{"compound": "Na2K4Si6O15", "space_group": "C2/c", "system": "Na vacancy (VNa)", "method": "r²SCAN with HSE06 band edges", "acceptor ionization energy (0/-) [eV]": 1.23, "E_CBM - E(0/-) [eV]": 4.76}
{"compound": "ScInS2", "space_group": "R-3m", "system": "interstitial In", "method": "r²SCAN with HSE06 band edges", "E(+/-) - E_VBM [eV]": 0.60, "E_CBM - E(+/-) [eV]": 0.23}
{"compound": "stannite Ag2CdGeSe4", "space_group": "I-42m", "system": "N on Se's site", "method": "r²SCAN+rVV10 with HSE06 band edges", "acceptor ionization energy (0/-) [eV]": 0.45, "E_CBM - E(0/-) [eV]": 0.42}
{"compound": "SrCa3O4", "space_group": "Pm-3m", "system": "F on O's site, site 3d at 0.5 0 0", "method": "hybrid DFT (HSE06)", "E(+/0) - E_VBM [eV]": 5.00, "donor ionization energy (+/0) [eV]": 0.03}
{"compound": "monoclinic HfO2", "space_group": "P21/c", "system": "N on O's site next to interstitial F", "method": "PBE0", "remark": "N_O–F_i(+3) can rearrange into a lower defect; the host may rearrange around N_O–F_i(+3); N_O–F_i(+2) can rearrange into a lower defect; the host may rearrange around N_O–F_i(+2); N_O–F_i can rearrange into a lower defect", "E(3+/2+) - E_VBM [eV]": 1.88}
{"compound": "beta-Ca2SiO4", "space_group": "P21/c", "system": "Li on Ca's site, site 4e at 0.3 0.66 0.57", "method": "DD-RSH-CAM", "remark": "further charges may be stable", "acceptor ionization energy (0/-) [eV]": 2.05, "E_CBM - E(0/-) [eV]": 6.51}
{"compound": "amorphous Al2O3", "system": "Te on Al's site, mean over sites", "method": "DFT (r2SCAN)", "remark": "the same calculation in HSE06 failed its lab check; a learned potential made the glass", "E(3+/2+) - E_VBM [eV]": -0.10, "E(2+/+) - E_VBM [eV]": -0.39, "E(+/0) - E_VBM [eV]": 2.82, "E(3+/+) - E_VBM [eV]": -0.25}
{"compound": "Ga2InN3", "space_group": "Cmc2_1", "system": "substitutional Si on the Ga site (SiGa)", "method": "r²SCAN with HSE06 band edges", "remark": "further charges may be stable", "E(+/0) - E_VBM [eV]": 2.15, "donor ionization energy (+/0) [eV]": 0.02}
{"compound": "hexagonal La2O3", "space_group": "P-3m1", "system": "Si on La's site next to a vacancy of O", "method": "PBE0", "E(3+/2+) - E_VBM [eV]": 4.16, "E(2+/+) - E_VBM [eV]": 4.39, "E(+/-) - E_VBM [eV]": 5.04}
{"compound": "MgCa2BaSi2O8", "space_group": "P-3", "system": "substitutional Al on the Si site (AlSi)", "method": "r²SCAN with HSE06 band edges", "E(+/0) - E_VBM [eV]": 0.08, "donor ionization energy (+/0) [eV]": 6.86, "acceptor ionization energy (0/-) [eV]": 1.37, "E_CBM - E(0/-) [eV]": 5.56}
{"compound": "PdN2O6", "space_group": "P2_1/c", "system": "substitutional Gd on the Pd site (GdPd)", "method": "DD-RSH-CAM", "remark": "4f levels left out", "E(+/0) - E_VBM [eV]": 3.28, "donor ionization energy (+/0) [eV]": 2.72, "acceptor ionization energy (0/-) [eV]": 4.64, "E_CBM - E(0/-) [eV]": 1.36}
{"compound": "ZnSr2P2", "space_group": "Ibam", "system": "substitutional Li on the Zn site (LiZn)", "method": "hybrid DFT (HSE06)", "acceptor ionization energy (0/-) [eV]": 0.02, "E_CBM - E(0/-) [eV]": 1.38}
{"compound": "β-SiB3", "system": "substitutional C on the Si site (CSi), 8i position, fractional coordinates 0.23, 0.25, 0.56", "method": "r²SCAN with HSE06 band edges", "acceptor ionization energy (0/-) [eV]": 1.70, "E_CBM - E(0/-) [eV]": 0.48}
{"compound": "amorphous TeO2", "system": "W on Te's site, mean over sites", "method": "hybrid DFT (HSE06)", "remark": "this method failed its lab check; a learned potential made the glass; the carrier often lies away from the defect", "E(+/0) - E_VBM [eV]": 2.08, "donor ionization energy (+/0) [eV]": 1.84, "acceptor ionization energy (0/-) [eV]": 2.69, "E_CBM - E(0/-) [eV]": 1.23, "E(2+/0) - E_VBM [eV]": 2.43, "E_CBM - E(2+/0) [eV]": 1.49}
{"compound": "AuLaO", "space_group": "P4/nmm", "system": "substitutional F on the O site (FO)", "method": "hybrid DFT (HSE06)", "remark": "The perfect crystal gains by a distortion that a defect or a carrier set off in another calculation, so it is probably unstable at 0 K, and these numbers are for the undistorted form", "E(+/0) - E_VBM [eV]": 0.38, "donor ionization energy (+/0) [eV]": 0.00}
{"compound": "ScGeSbO6", "space_group": "P42nm", "system": "Sc vacancy", "method": "r²SCAN with HSE06 band edges", "E(2-/3-) - E_VBM [eV]": 1.72, "E_CBM - E(2-/3-) [eV]": 2.07}
{"compound": "Zr2La2O7 pyrochlore", "system": "O vacancy (VO), 48f site, fractional coordinates 0.42, 0.12, 0.12", "method": "hybrid DFT (HSE06)", "remark": "further charges may be stable", "E(2+/+) - E_VBM [eV]": 3.76, "E_CBM - E(2+/+) [eV]": 1.84, "E(+/0) - E_VBM [eV]": 4.35, "donor ionization energy (+/0) [eV]": 1.25, "acceptor ionization energy (0/-) [eV]": 4.66, "E_CBM - E(0/-) [eV]": 0.94}
{"compound": "glassy Ti33.33O66.67", "system": "substitutional Rh on the Ti site (RhTi), avg. over sites", "method": "hybrid DFT (HSE06)", "remark": "this method failed its lab check; a learned potential made the glass", "E(2-/3-) - E_VBM [eV]": 3.50, "E_CBM - E(2-/3-) [eV]": 0.74, "E(-/3-) - E_VBM [eV]": 3.32, "E_CBM - E(-/3-) [eV]": 0.92}
{"compound": "BaZn2P2O8", "space_group": "P2_1/c", "system": "Ba vacancy (VBa)", "method": "r²SCAN with HSE06 band edges", "remark": "further charges may be stable", "E(-/2-) - E_VBM [eV]": 2.29, "E_CBM - E(-/2-) [eV]": 3.83}
{"compound": "Al2ZnO4 spinel", "system": "antisite Zn on the Al sublattice (ZnAl)", "method": "hybrid DFT (HSE06)", "remark": "further charges may be stable", "E(+/0) - E_VBM [eV]": 0.38, "donor ionization energy (+/0) [eV]": 5.61, "acceptor ionization energy (0/-) [eV]": 1.06, "E_CBM - E(0/-) [eV]": 4.92}
{"compound": "glassy Ta28.57O71.43", "system": "Cu interstitial defect (Cu_{i}), avg. over sites", "method": "hybrid DFT (HSE06)", "remark": "this method failed its lab check; a learned potential made the glass", "E(3+/2+) - E_VBM [eV]": 0.59, "E_CBM - E(3+/2+) [eV]": 4.29, "E(2+/+) - E_VBM [eV]": 2.48, "E_CBM - E(2+/+) [eV]": 2.40}
{"compound": "MgBi2O4", "space_group": "C2/m", "system": "O self-interstitial (O_{i})", "method": "hybrid DFT (HSE06)", "remark": "further charges may be stable", "E(-/2-) - E_VBM [eV]": 1.52, "E_CBM - E(-/2-) [eV]": 1.71}
{"compound": "glassy La18.18Si18.18O63.64", "system": "C interstitial defect (C_{i}), avg. over sites", "method": "hybrid DFT (HSE06)", "remark": "this method failed its lab check; a learned potential made the glass; often metastable", "E(+/0) - E_VBM [eV]": 3.45, "donor ionization energy (+/0) [eV]": 2.39}
{"compound": "Cu2AgPS4", "space_group": "Pmn2_1", "system": "substitutional Cl on the S site (ClS), 4b site (0.22, 0.66, 0.63)", "method": "DD-RSH-CAM", "remark": "further charges may be stable", "E(+/-) - E_VBM [eV]": 1.42, "E_CBM - E(+/-) [eV]": 1.44}
{"compound": "Sr4CaO5", "space_group": "I4/m", "system": "O vacancy, site 2b at 0 0 0.5", "method": "DD-RSH-CAM", "remark": "further charges may be stable", "E(2+/+) - E_VBM [eV]": 3.40, "E_CBM - E(2+/+) [eV]": 3.12, "E(+/0) - E_VBM [eV]": 4.94, "donor ionization energy (+/0) [eV]": 1.57}
{"compound": "BaTeO3", "space_group": "P2_1/m", "system": "O vacancy (VO), Wyckoff 2e, x = 0.85, y = 0.25, z = 0.89", "method": "DD-RSH-CAM", "remark": "further charges may be stable", "E(2+/0) - E_VBM [eV]": 2.86, "E_CBM - E(2+/0) [eV]": 2.22, "acceptor ionization energy (0/-) [eV]": 4.61, "E_CBM - E(0/-) [eV]": 0.48}
{"compound": "hexagonal BN", "system": "Be-Mg pair (BeB–MgB)", "method": "hybrid DFT (HSE06)", "remark": "Be_B–Mg_B(0) has rearranged away from the named sites; Be_B–Mg_B(-1) has rearranged away from the named sites", "acceptor ionization energy (0/-) [eV]": 1.65, "E_CBM - E(0/-) [eV]": 3.90}
{"compound": "Ge7Si25", "space_group": "P1", "system": "Ge vacancy (VGe), 1a position with (x, y, z) = (1.0, 0.99, 0.25)", "method": "r²SCAN with HSE06 band edges", "remark": "further charges may be stable", "E(-/2-) - E_VBM [eV]": 0.93, "E_CBM - E(-/2-) [eV]": 0.13}
{"compound": "SnTi2O6", "space_group": "P-31m", "system": "substitutional Cl on the O site (ClO)", "method": "r²SCAN with HSE06 band edges", "remark": "further charges may be stable", "E(+/0) - E_VBM [eV]": 3.47, "donor ionization energy (+/0) [eV]": 0.01}
{"compound": "titanite-type TaAlCaO5", "system": "substitutional Ti on the Ta site (TiTa)", "method": "r²SCAN with HSE06 band edges", "E(2+/+) - E_VBM [eV]": 0.96, "E_CBM - E(2+/+) [eV]": 4.59, "E(+/-) - E_VBM [eV]": 1.19, "E_CBM - E(+/-) [eV]": 4.35, "E(-/2-) - E_VBM [eV]": 5.20, "E_CBM - E(-/2-) [eV]": 0.35}
{"compound": "ordered Hg0.25Zn0.75Te", "space_group": "Pmn2_1", "system": "Te vacancy (VTe), 2a position with (x, y, z) = (0, 0.16, 0.39)", "method": "r²SCAN+rVV10 with HSE06 band edges", "remark": "further charges may be stable", "E(2+/0) - E_VBM [eV]": 0.18, "E_CBM - E(2+/0) [eV]": 1.46, "E(0/2-) - E_VBM [eV]": 1.37, "E_CBM - E(0/2-) [eV]": 0.27}
{"compound": "BiAgS2", "space_group": "R-3m", "system": "antisite Bi on the S sublattice (BiS)", "method": "r²SCAN with HSE06 band edges", "remark": "further charges may be stable", "E(3+/-) - E_VBM [eV]": 0.34, "E_CBM - E(3+/-) [eV]": 0.77}